DFT results

At the r2SCAN+U shifted to the HSE06 gap level, gadolinium molybdenum oxide (GdMoO4) (space group No. 141) shows a calculated absorption onset energy minus bandgap of 1.41 eV, a direct-transition absorption onset at α = 10 × 10⁴ cm⁻¹ of 3.02 eV, a direct optical absorption coefficient α at λ = 589 nm of 0.061 per μm and a η_max of an ideal 0.5 μm thick solar cell (direct transitions only) of 5.2 %. At the r2SCAN+rVV10 level, zinc indium tin phosphide (ZnIn2SnP4) (space group No. 82) shows a mass per unit volume of 4.67 g/cm^3, an energy above the convex hull of competing phases of 3 meV per atom and an E_coh per atom of 3.38 eV atom⁻¹.